Computed values

Within r²SCANh, of the electrons alone, at long wavelengths, Cs₂Mg₃Te₄ (space group No. 72) is found to have a Δn of 0.068 and a real part of the refractive index of 2.072.
Within r²SCAN, of the electrons alone, at long wavelengths, MgHgSi2P4 (space group I-4) is found to have a Δn of 0.076 and a real part of the refractive index of 3.121.